Simulation summary

According to r2SCAN meta-GGA, La3B2N3 (P2/m) has an elastic constant (C11) of 150 GPa, an elastic constant (C12) of 85.4 GPa, an elastic constant (C13) of 45.5 GPa, an elastic constant (C22) of 202 GPa, an elastic constant (C23) of 57.7 GPa and an elastic constant (C33) of 297 GPa. According to r2SCAN meta-GGA, tetragonal AlMg₂Rh₄Sn (P4/mmm, tetragonal) has a resistivity times mean free path along worst axis of 21.4 ×10⁻¹⁶ Ω m². At the r2SCAN+rVV10 level, La5Si2Te2 (Cmce) shows a states at the Fermi level of 0.51 per eV per atom. According to PBEsol+SOC, Zr2MoAu (Fm-3m) has an energy of formation of -0.29 eV per atom. According to r2SCAN+rVV10, orthorhombic C₃MgY₃ (Pmma, orthorhombic) has a plasma frequency of 2.51 eV, a rms Fermi velocity of 3.97 ×10⁵ m/s, a resistivity times mean free path of 32.8 ×10⁻¹⁶ Ω m², a lowest plasma frequency of 1.85 eV, a highest plasma frequency of 3.20 eV and a resistivity times mean free path along best axis of 20.6 ×10⁻¹⁶ Ω m². According to r2SCAN meta-GGA, tetragonal F₁₂InLi₃Y₂ (I4₁/a, tetragonal) has a bulk modulus of 91 GPa. According to r2SCAN meta-GGA, Rh2Pt3 (I4/mmm) has a volume of 14.7 Å³ per atom. At the r2SCAN+rVV10 level, monoclinic HgI₂O₂Ra₂ (C2/m, monoclinic) shows a volume of 30.5 Å³ per atom. According to HSE06 hybrid DFT, Rb2PaCl4F2 (C2/m) has a calculated least direct gap of 3.35 eV. At the r2SCAN meta-GGA level, half-Heusler AuMnSn shows an interband ε2 (0.5 eV) of 14, an interband ε2 (0.75 eV) of 24, an interband ε2 (1 eV) of 19, an interband ε2 (1.25 eV) of 8.6, an interband ε2 (1.5 eV) of 5.7 and an interband ε2 (2 eV) of 9.3. According to DFT (PBEsol), rhombohedral Al₂Ge₃Zr₅ (R3̄m, rhombohedral) has a density of states within about 0.2 eV of the Fermi level of 0.541 states/eV per atom. At the HSE06 hybrid DFT level, monoclinic C₂H₈AuClN₄S₂ (C2/c, monoclinic) shows a calculated band gap of 3.95 eV. According to r2SCAN with HSE06 band edges, the gallium self-interstitial in cubic AlGa₃P₄ (P4̄3m, cubic) (remark: further charges may be stable) has a transition level above valence band (+1/0) of 2.25 eV and a transition level below conduction band (+1/0) of 0.04 eV. According to r2SCAN meta-GGA, tetragonal Pd₁₂Sb₃Sn (P4/mmm, tetragonal) has a resistivity times mean free path along worst axis of 20.6 ×10⁻¹⁶ Ω m². According to r2SCAN meta-GGA, tetragonal AgIr₃Sc₄ (P4/mmm, tetragonal) has an absorption of a small sphere in water (400 to 700 nm) of 22 μm²/μm³ and an absorption of a small sphere in water (700 to 1350 nm) of 4.4 μm²/μm³. At the r2SCAN meta-GGA level, orthorhombic Hf₂N₄V (Pnma, orthorhombic) shows a density of 10.57 g/cm³, an energy above competing phases of 113 meV/atom, a cohesive energy of 6.74 eV/atom and a states at Fermi level of 0.18 per eV per atom. At the r2SCAN meta-GGA level, tetragonal Ru₃TaTi₂ (P4/mmm, tetragonal) shows a shear modulus of 109 GPa, a Young's modulus of 284 GPa, a Poisson ratio of 0.30, a density of 10.8 g/cm³, a hydrostatic bulk modulus of 241 GPa and a universal anisotropy index of 0.12. According to r2SCAN meta-GGA, Ag2In2GeS6 (Cc) (at 300 K) has a median free path (heat carriers) of 48 nm, a median speed (heat carriers) of 1.7 km/s and a median lifetime (heat carriers) of 24 ps. According to r2SCAN meta-GGA, monoclinic AgCs₂O₇P₂ (Cc, monoclinic) has a hole mass (at 6° from the normal to the ab plane) of 3.2 m_e and a hole mass (at 6° from a) of 16 m_e. According to r2SCAN+rVV10, KAmPo2 (R-3m) has a field gradient Vzz (K) of -0.69 ×10²¹ V/m², a field gradient's asymmetry (K) of 0.00, a quadrupole coupling size (K) of 1.00 MHz, a highest NQR line (K) of 0.500 MHz, a field gradient Vzz (Po) of 2.51 ×10²¹ V/m² and a field gradient's asymmetry (Po) of 0.00. According to r2SCAN meta-GGA, monoclinic Ca₂HfO₆Sn (P2₁/c, monoclinic) has a mean Bader basin volume (Ca) of 11.7 Å³, a mean Bader basin volume (Hf) of 9.8 Å³, a mean Bader basin volume (Sn) of 9.7 Å³ and a mean Bader basin volume (O) of 13.8 Å³. At the r2SCAN meta-GGA level, cubic Al₁₆Pt₇Zr₆ (Fm3̄m, cubic) shows a mean phonon frequency (Zr) of 159 cm-1, a mean phonon frequency (Pt) of 110 cm-1 and a mean phonon frequency (Al) of 293 cm-1. According to r2SCAN meta-GGA, hexagonal Cu₃Hf₃Ni₂ (P6̄2m, hexagonal) has a colour CIELAB (L*) of 76, a colour CIELAB (a*) of 4, a colour CIELAB (b*) of -3 and a colour CIELAB (C*) of 4. At the r2SCAN meta-GGA level, Sr4NpN5 (I4) shows an energy above hull of 0.0 meV/atom, a cohesive energy of 4.64 eV/atom, a density of 6.27 g/cm³ and a formation energy with spin-orbit coupling of -1.120 eV/atom.